chalcopyrite silver aluminum disulfide (I-42d) by G0W0@r2SCAN => computed E_g,dir − E_g (G0W0, no excitonic effects) 0.00 eV
GaNaOSe (P6_3/m) by G0W0@r2SCAN => computed E_g,dir − E_g (G0W0, no excitonic effects) 0.00 eV